alpha-alumina, nitrogen-hydrogen pair (N_O–H_i) by HSE06 -> net spin moment (charge +2) 0 μB, net spin moment (charge +1) 1 μB, net spin moment (charge 0) 0 μB, net spin moment (charge -2) 0 μB
monoclinic hafnium oxide [P21/c], scandium-fluorine pair (Sc_Hf–F_i) by HSE06 (remark: the host may rearrange around Sc_Hf–F_i(-1); Sc_Hf–F_i can rearrange into a lower defect) -> net spin moment (charge -1) 1 μB
quartz (silica) [P3221], gallium-hafnium pair (Ga_Si–Hf_Si) by HSE06 (remark: Ga_Si–Hf_Si(-1) is lower with its parts further apart) -> net spin moment (charge -1) 0 μB
wurtzite GaN [P63mc], Sc on Ga's site by HSE06 -> net spin moment (charge 0) 0 μB
2H-molybdenum disulfide [P63/mmc], niobium-selenium pair (Nb_Mo–Se_S) by HSE06 -> net spin moment (charge -1) 0 μB
monoclinic zirconia [P21/c], nitrogen-fluorine pair (N_O–F_i) by HSE06 (remark: N_O–F_i(+3) can rearrange into a lower defect; the host may rearrange around N_O–F_i(+3); N_O–F_i can rearrange into a lower defect) -> net spin moment (charge +3) 1 μB
wurtzite aluminum nitride, beryllium-hydrogen pair (Be_Al–H_i) by HSE06 -> net spin moment (charge 0) 0 μB, net spin moment (charge -2) 0 μB